compound & symmetry & case & functional & calculated band gap [eV] \\
\hline
Rb2AuRhF6 & Fm-3m & on the lattice of Rb2AgRhF6 & DFT-HSE06 & 2.74 \\